Mn3Mg2O8 (P63mc) by HSE06 (remark: the magnetic order is undecided) => largest atomic moment 2.59 μB, magnetisation 0.80 T
InAl4N4As (I-4) by r2SCAN => hole mass (harmonic mean over directions) 1.896 m_e, shear modulus (Hill average) 85.70 GPa, Young's modulus (Hill average) 217.4 GPa, elastic constant C11 241.0 GPa, elastic constant C12 97.48 GPa